Q: What does r²SCAN give for NaPuO(PO4) (C2/c)?
A: The nearest-neighbour bond length d(P–O) is 1.54 Å, the nearest-neighbour bond length d(Pu–O) is 2.09 Å and the nearest-neighbour bond length d(Na–O) is 2.26 Å.